Calculated properties

| crystal | space group | theory | remark | result |
|---|---|---|---|---|
| Cs3Cl2Br | P-3m1 | DFT-PBEsol | - | unit cell volume 256.7 Å³; number of formula units Z 1; volume per atom 42.78 Å³ |
| Pb4CaO5 | I4/m | MACE-MPA-0 (machine-learned potential) | - | conventional cell volume 384.2 Å³; number of atoms in the cell 20; volume per atom 19.21 Å³ |
| CrTiCl5 | Immm | DFT-r2SCAN | - | unit cell volume 348.4 Å³; number of atoms in the cell 14 |
| scheelite-type BaWO4 | I41/a | DFT-PBEsol | - | cell volume 394.5 Å³; number of atoms in the cell 24 |
| Nb2WRe5 | Imm2 | DFT-PBEsol | - | unit-cell volume (16 atoms) 246.0 Å³ |
| Cs2YSbTe4 | P2/m | DFT-r2SCAN | - | unit cell volume 319.6 Å³; number of formula units Z 1 |
| LiLaTi2O6 | Pmmm | DFT-r2SCAN | - | unit cell volume (Z = 1) 117.6 Å³ |
| Ru11Co | Pmm2 | rVV10 | - | unit cell volume (Z = 1) 166.5 Å³ |
| Ba2MnTeO6 | Fm-3m | DFT-HSE06 | not the ground state | unit-cell volume (40 atoms) 555.4 Å³ |
| strontium aluminum niobate | P4/mmm | MACE-MPA-0 (machine-learned potential) | - | unit cell volume (Z = 1) 125.2 Å³ |
| Nb4C2Te3 | P-6m2 | DFT-PBE | - | volume of the conventional unit cell (Z = 1) 178.8 Å³ |
| Bi3SbTe6 | R3m | MACE-MPA-0+D3(BJ) (machine-learned potential) | - | volume of the conventional unit cell (hexagonal axes, 30 atoms) 999.0 Å³; volume per atom 33.30 Å³ |
| PdSbAs | P2_13 | DFT-r2SCAN | - | volume of the conventional unit cell 247.7 Å³; number of formula units Z 4; volume per atom 20.64 Å³ |
| GaBPSb | I2_12_12_1 | DFT-PBEsol | - | unit cell volume (Z = 4) 298.2 Å³; volume per atom 18.64 Å³ |
| Zn2AlSbTe2 | Cc | r2SCAN+rVV10 | - | unit cell volume 684.0 Å³; number of formula units Z 4 |
| silver indium telluride | I-42d | AM05 | - | unit-cell volume 533.9 Å³; number of formula units Z 4 |